First-principles data

Cd2Zn4S3Se3 [P3m1], +1% biaxial strain in the (10-10) plane, other dimensions held by PET-OMAD-S (machine-learned potential) -> lowest optical phonon frequency at Γ (imaginary shown as negative) 28.70 cm-1
trigonal TlGaHfBr₆ [P-31c, trigonal] by r²SCAN+rVV10 -> E_f -1.19 eV atom⁻¹